Calculated properties

At the r2SCANh level, O18 Ta2 Ti4 Zn5 (R3̄, No. 148) shows a magnetic moment per formula unit of 0.00 μB.

According to r2SCAN, Cs1 N36 Si18 Ta6 W3 (P6̄m2, No. 187) (remark: the magnetic order is undecided) has a magnetic moment per formula unit of 0.99 μB.

At the r2SCAN level, Cs3NaW2O6S2 (P-3m1) shows a magnetic moment per formula unit of 0.00 μB.

According to r2SCAN, B2 Be1 Na2 O5 (Fdd2, No. 43) has a magnetic moment per formula unit of 0.00 μB.

At the r2SCAN level, Mn2 Pd8 Pt1 (C2/m, No. 12) shows a magnetic moment per formula unit of 0.00 μB.

At the PBEsol level, NaReN2F (P4/mmm) shows a magnetic moment per formula unit of 0.00 μB.

According to r2SCAN, Cr1 Pt6 W1 (Pmm2, No. 25) has a magnetic moment per formula unit of 0.00 μB.

At the r2SCAN level, Si4O7 (C2/c) shows a magnetic moment per formula unit of 0.00 μB.